Calculated properties

compound, space group, theory, result
Zr3GeO, Cmcm, r2SCAN, mean Bader basin volume V_Bader of Zr 16.3 Å3; mean Bader basin volume V_Bader of Ge 23.9 Å3; mean Bader basin volume V_Bader of O 11.1 Å3
Hf2Ni, I4/mcm, r2SCAN, mean Bader basin volume V_Bader of Hf 17.8 Å3; mean Bader basin volume V_Bader of Ni 17.6 Å3
MgGa6Al2, C2/c, r2SCAN, mean Bader basin volume V_Bader of Mg 7.5 Å3; mean Bader basin volume V_Bader of Ga 21.8 Å3; mean Bader basin volume V_Bader of Al 12.7 Å3
EuReO4, Cmcm, r2SCAN, mean Bader basin volume V_Bader of Eu 17.3 Å3; mean Bader basin volume V_Bader of Re 9.8 Å3; mean Bader basin volume V_Bader of O 13.3 Å3
Nb2NiGa3, P63/mmc, r2SCAN, mean Bader basin volume V_Bader of Nb 15.8 Å3; mean Bader basin volume V_Bader of Ni 13.5 Å3; mean Bader basin volume V_Bader of Ga 14.0 Å3
C7H4Cl2N4, P21/c, r2SCAN+rVV10, mean Bader basin volume V_Bader of C 9.6 Å3; mean Bader basin volume V_Bader of H 5.7 Å3; mean Bader basin volume V_Bader of N 13.2 Å3; mean Bader basin volume V_Bader of Cl 29.5 Å3
NiPt, P-1, r2SCAN, mean Bader basin volume V_Bader of Ni 10.3 Å3; mean Bader basin volume V_Bader of Pt 16.2 Å3
CaAl2, P63/mmc, r2SCAN, mean Bader basin volume V_Bader of Ca 14.3 Å3; mean Bader basin volume V_Bader of Al 26.8 Å3
C12H22F3OP, Cc, r2SCAN+rVV10, mean Bader basin volume V_Bader of C 9.2 Å3; mean Bader basin volume V_Bader of H 6.5 Å3; mean Bader basin volume V_Bader of P 6.8 Å3; mean Bader basin volume V_Bader of O 17.4 Å3; mean Bader basin volume V_Bader of F 15.4 Å3
CaRhGa3, I4mm, r2SCAN, mean Bader basin volume V_Bader of Ca 14.2 Å3; mean Bader basin volume V_Bader of Rh 23.9 Å3; mean Bader basin volume V_Bader of Ga 19.1 Å3
Y5Ag4Au, P4/mmm, r2SCAN, mean Bader basin volume V_Bader of Y 16.9 Å3; mean Bader basin volume V_Bader of Ag 30.2 Å3; mean Bader basin volume V_Bader of Au 31.4 Å3
Hf3Zn2Ga4, C2/m, r2SCAN, mean Bader basin volume V_Bader of Hf 15.4 Å3; mean Bader basin volume V_Bader of Zn 15.6 Å3; mean Bader basin volume V_Bader of Ga 18.2 Å3